Compound	Symmetry	Case	Functional	Remark	Result	lab value
orthorhombic AuIn	Pnma	-	HSE06	-	calculated band gap 0.0 eV	AuIn (phase not stated): band gap 0 eV (a metal, no gap)
orthorhombic CsNa2Bi	Pmmn	-1.5% uniaxial strain along [010], other dimensions held	HSE12s	-	calculated smallest direct gap 0.500 eV	-
tetragonal Y3Fe2Mg	P4/mmm	-	HSE06	doubtful: it relaxed to a cell whose proportions differ from the given one's by over 8%	elastic constant C13 38.92 GPa; elastic constant C33 60.64 GPa; elastic constant C44 46.38 GPa; largest spin moment on one atom 3.443 μB; Poisson's ratio (Hill average) 0.238; longitudinal speed of sound in a polycrystal 4.568 km/s	-
monoclinic Cu2Ga2Se3S	C2	n-type conduction	r²SCAN with spin–orbit coupling	The undoped crystal's own electrons and holes change the coefficient by 10 μV/K or more up to 10¹⁸ per cm³ at 900 K, and the second set's often at heavier doping and lower temperature too. Those values hang on the gap, and on giving electrons and holes the same relaxation time. r2SCAN usually makes a gap too narrow. HSE06 gives these bands a gap of 1.51 eV	Seebeck coefficient at 300 K (doping 1e+18 per cm³) -214 μV/K; Seebeck coefficient at 300 K (doping 1e+19 per cm³) -74 μV/K; Seebeck coefficient at 300 K (doping 1e+20 per cm³) -23 μV/K	-
Li2CeSbS4	Imma	-	r2SCAN	-	magnetisation 0.067 T	-
orthorhombic La3AsTe2	Immm	-	r²SCAN+rVV10	-	resistivity times mean free path along worst axis 25.5 ×10⁻¹⁶ Ω m²	-
trigonal Pr2O2S	P-3m1	at 600 K	r2SCAN	-	frequency below which heat is carried in 100 nm grains (50%) 82 cm-1; frequency below which heat is carried in 100 nm grains (90%) 169 cm-1	-
monoclinic Rb2MnP2S6	P2_1/c	-	r²SCAN+rVV10	-	rms displacement along one axis at 0 K (Rb) 0.061 Å; rms displacement along one axis at 0 K (Mn) 0.056 Å; rms displacement along one axis at 0 K (P) 0.049 Å; rms displacement along one axis at 0 K (S) 0.061 Å	-
triclinic HgIn2Te2Se2	P1	-	r²SCAN+rVV10	-	formation energy -0.5 eV per atom	-
cubic ordered GaAs0.25P0.75	P-43m	point defect Va_Ga, in the growth that favours it most	r²SCAN with HSE06 band edges	further charges may be stable	formation energy with Fermi level at valence band top (charge -3) 6.01 eV	-
monoclinic Sr6Bi2AsP	P2_1/c	(001) surface, top layer half a plane of Sr2Bi2, then 2 Sr	r²SCAN+rVV10	-	filled surface states above valence top 0.45 eV; empty surface states below conduction bottom 0.22 eV; tensile surface stress averaged over directions 0.0 N/m	-
BaPdGa4	Pmma	-	r2SCAN	-	electrons per atom (filled shells, Ga 4p) 2.1; band centre from the Fermi level (filled shells, Ga 4p) -3.32 eV	-